Simulation summary

formula & space group & theory & result \\
\hline
AlNi$_9$Si$_2$ & P4/mmm & r2SCAN & energy above the convex hull 1 meV per atom; cohesive energy per atom 5.00 eV atom⁻¹; density of states at the Fermi energy 0.62 per eV per atom; band-structure Sommerfeld coefficient γ$_{band}$ 17.4 mJ/(mol K²); density 8.00 g/cm3 \\
CoHf$_2$ & I4/mcm & r2SCAN & energy above the convex hull 63 meV per atom; cohesive energy per atom 6.03 eV atom⁻¹; density of states at the Fermi energy 0.67 per eV per atom; band-structure Sommerfeld coefficient γ$_{band}$ 4.74 mJ/(mol K²); density 12.85 g/cm3; formation energy per atom including spin-orbit coupling -0.221 eV atom⁻¹ \\
Ag$_3$GaY$_4$ & R-3m & r2SCAN & energy above the convex hull 17 meV per atom; cohesive energy per atom 3.91 eV atom⁻¹; density of states at the Fermi energy 0.69 per eV per atom; band-structure Sommerfeld coefficient γ$_{band}$ 12.96 mJ/(mol K²); density 6.58 g/cm3 \\
CrRuV$_2$ & Fm-3m & r2SCAN & energy above the convex hull 26 meV per atom; cohesive energy per atom 5.04 eV atom⁻¹; density of states at the Fermi energy 0.54 per eV per atom; band-structure Sommerfeld coefficient γ$_{band}$ 5.08 mJ/(mol K²); density 8.07 g/cm3 \\
Y2Mn4Cu3C3 & C2/c & r2SCAN & energy above the convex hull 94 meV per atom; cohesive energy per atom 4.81 eV atom⁻¹; density of states at the Fermi energy 0.52 per eV per atom; band-structure Sommerfeld coefficient γ$_{band}$ 14.9 mJ/(mol K²); density 6.68 g/cm3 \\
Na$_3$Rh$_2$Se$_6$U & C2/m & r2SCAN & energy above the convex hull 60 meV per atom; cohesive energy per atom 3.98 eV atom⁻¹; density of states at the Fermi energy 0.06 per eV per atom; band-structure Sommerfeld coefficient γ$_{band}$ 1.6 mJ/(mol K²); density 6.21 g/cm3; formation energy per atom including spin-orbit coupling -1.077 eV atom⁻¹ \\
CoCuTa$_4$ & P4/mcc & r2SCAN & energy above the convex hull 17 meV per atom; cohesive energy per atom 6.82 eV atom⁻¹; density of states at the Fermi energy 1.00 per eV per atom; band-structure Sommerfeld coefficient γ$_{band}$ 14.10 mJ/(mol K²); density 14.96 g/cm3; formation energy per atom including spin-orbit coupling -0.088 eV atom⁻¹ \\
Nb13In2 & P-1 & r2SCAN & energy above the convex hull 21 meV per atom; cohesive energy per atom 5.92 eV atom⁻¹; density of states at the Fermi energy 0.94 per eV per atom; band-structure Sommerfeld coefficient γ$_{band}$ 33.1 mJ/(mol K²); density 8.63 g/cm3 \\